DFT results

Q: What does r²SCAN give for orthorhombic Pt₃Rh₂Ta₃ (space group No. 71)?
A: The ρλ along the worst axis is 22.7 ×10⁻¹⁶ Ω m².